First-principles data

TeS (P1) (-1% biaxial strain in the (001) plane) was studied in r2SCAN (remark: doubtful: it relaxed to a cell whose proportions differ from the given one's by over 8%), where its static dielectric constant equals 12.5.